crystal, symmetry, system, method, remark, result
Ag2HgGeS4, I-42m, interstitial H atom (H_i), r2SCAN with HSE06 band edges, -, transition level above valence band (+1/0) 1.22 eV; transition level below conduction band (+1/0) 0.01 eV
La2SiO4(CN2), P2_1/c, -, DFT-r2SCAN, -, elastic constant (C11) 183 GPa; elastic constant (C12) 49.7 GPa; elastic constant (C13) 67.9 GPa; elastic constant (C22) 186 GPa; elastic constant (C23) 49.1 GPa; elastic constant (C33) 161 GPa
stannite Cu2CdSiTe4, -, Cu-on-Si antisite (Cu_Si), DFT-HSE06, -, transition level above valence band (-1/-2) 0.66 eV; transition level below conduction band (-1/-2) 0.64 eV; transition level above valence band (-2/-3) 1.22 eV; transition level below conduction band (-2/-3) 0.07 eV
ScZrCo2Al, Imm2, -, DFT-r2SCAN, -, shear modulus 53.7 GPa; Young's modulus 141 GPa; Poisson ratio 0.32; density 5.85 g/cm³; hydrostatic bulk modulus 128 GPa; universal anisotropy index 0.46
MnRhCoSi, F-43m, -3% biaxial strain in the (001) plane, DFT (LDA), -, orbital moment of the most magnetic element 0.035 μB
Mg4Pd5Au4, C2/m, -, r2SCAN+rVV10, doubtful: it includes the strain energy of another functional's geometry, formation energy -0.5 eV/atom
MnNiCuGa, F-43m, -, DFT-r2SCAN, -, permittivity at 633 nm (ε1) -2.3; permittivity at 633 nm (ε2) 11
RhTe, P21/c, -, DFT-r2SCAN, -, states at the Fermi level per eV per atom of its element (Rh 4d) 0.59; states at the Fermi level per eV per atom of its element (Te 5s) 0.042; states at the Fermi level per eV per atom of its element (Te 5p) 0.26